Simulation summary

Q: What does DFT (r2SCAN) give for the zirconium niobium carbide Zr3NbC4 in R-3m?
A: The DOS(EF) is 0.25 per eV per atom.

Task: estimate the DFT (r2SCAN) result for Y2CrMnSi2C in Cm.
Answer: DOS(EF) 0.24 per eV per atom

Q: What does DFT (r2SCAN) give for the Ca-Y-Pd compound CaYPd4 in F-43m?
A: The DOS(EF) is 0.60 per eV per atom.

Q: What does DFT (r2SCAN) give for Sr2Rh3ZnGa4 in P-4m2?
A: The DOS(EF) is 0.51 per eV per atom.

Q: What does DFT (r2SCAN) give for the Li-Cd-In compound Li6CdIn in Amm2?
A: The DOS(EF) is 0.30 per eV per atom.

Task: estimate the DFT (r2SCAN) result for the calcium palladium indium arsenide Ca2Pd4InAs3 in P-4m2.
Answer: DOS(EF) 0.49 per eV per atom

Q: What does DFT (r2SCAN) give for the In-Ga compound In5Ga4 in C2/m?
A: The DOS(EF) is 0.39 per eV per atom.

Q: What does DFT (r2SCAN) give for the Ca-Pd-Ga compound Ca2PdGa12 in P4/mmm?
A: The DOS(EF) is 0.25 per eV per atom.

Q: What does r²SCAN+rVV10 give for the barium manganese indium telluride Ba2MnInTe5 in Cmc2_1?
A: The DOS(EF) is 0.26 per eV per atom.

Q: What does DFT (r2SCAN) give for the Ni-Pt compound Ni3Pt in I4/mmm?
A: The DOS(EF) is 1.24 per eV per atom.

Task: estimate the DFT (r2SCAN) result for the La-Ni-Al compound La6NiAl2 in P-62m.
Answer: DOS(EF) 0.89 per eV per atom

Task: estimate the DFT (r2SCAN) result for ordered Au3In0.5Al0.5 in C2/m.
Answer: DOS(EF) 0.32 per eV per atom